[r²SCAN+rVV10] SrSb in P6_3/mmc, No. 194, 121Sb Mössbauer resonance: chemical isomer shift of antimony with respect to InSb = 0.17 mm/s, Sb quadrupole coupling constant = -22.23 mm/s, antimony electric field gradient (Vzz) = 50.7 ×10²¹ V/m², asymmetry parameter η of the Sb EFG tensor = 0.00
[r2SCAN] double half-Heusler Ti2FeNiSb2, 121Sb Mössbauer resonance: chemical isomer shift of antimony with respect to InSb = 2.95 mm/s, Sb quadrupole coupling constant = 1.79 mm/s, antimony electric field gradient (Vzz) = -4.08 ×10²¹ V/m², asymmetry parameter η of the Sb EFG tensor = 0.90
[r2SCAN] half-Heusler yttrium platinum antimonide, 121Sb Mössbauer resonance: chemical isomer shift of antimony with respect to InSb = 1.49 mm/s, Sb quadrupole coupling constant = 0.00 mm/s
[r²SCAN+rVV10] DySb in Pm-3m, 121Sb Mössbauer spectrum: chemical isomer shift of antimony with respect to InSb = 0.46 mm/s, Sb quadrupole coupling constant = 0.00 mm/s